Calculated properties

AgSi$_2$BO$_6$ [C2/c, monoclinic] | r²SCAN | ⟨q$_{Bader}$⟩(Ag) 0.71 e | ⟨q$_{Bader}$⟩(Si) 3.35 e | ⟨q$_{Bader}$⟩(B) 2.46 e | ⟨q$_{Bader}$⟩(O) -1.65 e